{"formula": "Sc4YN5", "sg": "Immm", "xc": "r²SCAN", "cell volume V (Z = 2) [Å³]": 242.6}
{"formula": "Nb5Ge", "sg": "Cmmm", "xc": "r²SCAN", "cell volume V [Å³]": 209.6, "number of atoms in the cell": 12, "volume per atom [Å³]": 17.47}
{"formula": "ordered CdS0.5Se0.5", "sg": "Cm", "xc": "GGA-PBE", "cell volume V (24 atoms) [Å³]": 670.0}
{"formula": "SrNiSeO6", "sg": "P312", "xc": "GGA-PBEsol", "cell volume V (Z = 1) [Å³]": 110.5}
{"formula": "CrGa2As2", "sg": "Ibam", "xc": "SevenNet-0 (machine-learned potential)", "cell volume V (20 atoms) [Å³]": 345.6, "volume per atom [Å³]": 17.28}
{"formula": "Ir2SnPb", "sg": "P-6m2", "xc": "r²SCAN", "cell volume V [Å³]": 81.17, "number of atoms in the cell": 4, "volume per atom [Å³]": 20.29}
{"formula": "L21 Ru2TiAl", "xc": "r²SCAN", "cell volume V (16 atoms) [Å³]": 221.8}
{"formula": "Cu2HgGeSSe3", "sg": "Cm", "xc": "r2SCAN+SOC", "cell volume V [Å³]": 356.5, "number of formula units Z": 2}
{"formula": "Sc2GeSiO7", "sg": "Cm", "xc": "GGA-PBEsol", "cell volume V (22 atoms) [Å³]": 262.8}
{"formula": "VWNbO6", "sg": "Cm", "xc": "GGA-PBE", "cell volume V [Å³]": 212.7, "number of atoms in the cell": 18}
{"formula": "InAl5PSb5", "sg": "P3m1", "xc": "r²SCAN", "cell volume V [Å³]": 345.8, "number of atoms in the cell": 12, "volume per atom [Å³]": 28.82}
{"formula": "Th2Rh3Ge", "sg": "P63/mmc", "xc": "r²SCAN", "cell volume V [Å³]": 224.9, "number of atoms in the cell": 12}
{"formula": "PtRhB2", "sg": "F222", "xc": "MS-B86bl", "cell volume V [Å³]": 214.8, "number of atoms in the cell": 16}
{"formula": "Sc2TaB6", "sg": "P6/mmm", "xc": "r²SCAN", "cell volume V (9 atoms) [Å³]": 85.95, "volume per atom [Å³]": 9.550}
{"formula": "V2MoPd", "sg": "P4/mmm", "xc": "r²SCAN", "cell volume V (Z = 1) [Å³]": 57.13}
{"formula": "In2Ga2As3Sb", "sg": "Amm2", "xc": "WC", "cell volume V [Å³]": 431.1, "number of formula units Z": 2}
{"formula": "lithium hexafluoroarsenate(V)", "sg": "R-3", "xc": "PBE+D3", "cell volume V (hexagonal axes) [Å³]": 287.0, "number of formula units Z": 3, "volume per atom [Å³]": 11.96}
{"formula": "vanadium(III) oxyfluoride", "sg": "Pnma", "xc": "r2SCAN+U", "cell volume V [Å³]": 143.6, "number of atoms in the cell": 12, "volume per atom [Å³]": 11.97}
{"formula": "C20H32Ag2N6O6P2", "sg": "P-1", "xc": "r2SCAN+rVV10", "cell volume V (68 atoms) [Å³]": 605.2}
{"formula": "Zn2Sn2P3As", "sg": "C2", "xc": "HISS", "cell volume V [Å³]": 367.9, "number of atoms in the cell": 16}
{"formula": "Hf5Se", "sg": "C2/m", "xc": "r²SCAN", "cell volume V (12 atoms) [Å³]": 251.7, "volume per atom [Å³]": 20.97}
{"formula": "Cu2Al4AsPSe4", "sg": "C222", "xc": "PET-OMat-S (machine-learned potential)", "cell volume V (24 atoms) [Å³]": 531.3}
{"formula": "RhNbO4", "sg": "Cmm2", "xc": "vdW-DF-cx", "cell volume V [Å³]": 133.2, "number of atoms in the cell": 12}
{"formula": "Na3AsS4", "sg": "P-421c", "xc": "GGA-PBE", "cell volume V [Å³]": 363.8, "number of atoms in the cell": 16}